First-principles data

Crystal & Space group & Case & Method & Result \\
\hline
Sc-Nb-Ir-Bi compound ScNbIr2Bi2 & Pmn2_1 & evaluated at temperature T = 300 K & r2SCAN & phononic part of the thermal conductivity for heat flow along the crystallographic a axis 9.1 W/mK; κ_lat (b axis) 7.9 W/mK; κ_L along c 9.1 W/mK \\
magnesium nickel oxide (Mg5Ni3O8) & R-3m & evaluated at temperature T = 300 K & r2SCAN+U & phononic part of the thermal conductivity for heat flow along the crystallographic a axis 24 W/mK; κ_lat (b axis) 24 W/mK; κ_L along c 23 W/mK \\
barium strontium manganese sulfide (BaSrMnS3) & Pnma & evaluated at temperature T = 300 K & r2SCAN+rVV10 & κ_lat 1.8 W/mK; isotopically pure κ_ph 1.8 W/mK; phonon thermal conductivity κ_ph in grains of size 100 nm 1.4 W/mK; phonon thermal diffusivity D_ph 1.2 mm²/s; isochoric heat capacity Cv 1.54 MJ/(m³ K); anharmonic phonon line width in % of frequency (heat-capacity-weighted average) 1.8 \\
LiMgN & Pnma & at 300 K & r2SCAN & phononic part of the thermal conductivity for heat flow along the crystallographic a axis 9.3 W/mK; κ_lat (b axis) 9.9 W/mK; κ_L along c 11 W/mK \\